First-principles data

Crystal & Space group & System & Functional & Remark & Result \\
\hline
lead-tin yellow type I (Pb$_2$SnO$_4$) & P4$_2$/mbc & - & r2SCAN & - & phonon entropy S$_{ph}$(50 K) 29.4 J/(mol K); phonon entropy S$_{ph}$(100 K) 70.7 J/(mol K); phonon entropy S$_{ph}$(200 K) 138.6 J/(mol K); phonon entropy S$_{ph}$(298 K) 191.8 J/(mol K); phonon entropy S$_{ph}$(600 K) 301.0 J/(mol K); phonon entropy S$_{ph}$(1000 K) 387.1 J/(mol K) \\
BaPt2In5 & Immm & - & r2SCAN & - & formation energy relative to the convex hull 0.0 meV per atom; atomisation energy per atom 3.85 eV atom⁻¹; electronic DOS g(E$_F$) 0.27 per eV per atom; γ$_{bare}$ 5.20 mJ/(mol K²); mass density 9.35 g/cm³; formation energy with SOC -0.659 eV atom⁻¹ \\
Ag$_9$In$_4$ with 11 of 36 Ag atoms replaced by Au and 3 of 16 In atoms by Sn & - & - & r2SCAN & - & volume change on formation from the elements -5.53 %; formation energy relative to the pure elements -0.105 eV/atom; energy above the convex hull of competing phases 0.037 eV/atom \\
LaRh$_2$In$_3$ & P6/mmm & - & PBEsol+DMFT & - & electronic specific heat coefficient 10.674 mJ/(mol K²) \\
Sr$_2$Rh$_4$NiBi$_3$ & P$\bar{4}$m2 & same cell size and shape as Sr$_2$Rh$_4$NiSb$_3$ & PBEsol+DMFT & - & electronic specific heat coefficient 24.66 mJ/(mol K²) \\
FeAlIrO6 & P-31c & - & r2SCAN+U & - & formation energy relative to the convex hull 78 meV per atom; electronic DOS g(E$_F$) 0.08 per eV per atom; γ$_{bare}$ 1.62 mJ/(mol K²); mass density 6.86 g/cm³; formation energy with SOC -1.724 eV atom⁻¹ \\
amorphous Ga$_{0.79}$Ge$_{0.21}$O$_{1.6}$ & - & - & r2SCAN+rVV10 & a learned potential made the glass & vibrational entropy at 300 K 2.27 k_B per atom; vibrational zero-point energy 73.4 meV per atom \\
In$_6$MoO$_{12}$ & R$\bar{3}$ & - & r2SCAN & - & heat capacity C$_v$ at 50 K 68 J/(mol K); heat capacity C$_v$ at 100 K 167 J/(mol K); heat capacity C$_v$ at 200 K 302 J/(mol K); heat capacity C$_v$ at 298 K 372 J/(mol K); heat capacity C$_v$ at 600 K 443 J/(mol K); heat capacity C$_v$ at 1000 K 462 J/(mol K) \\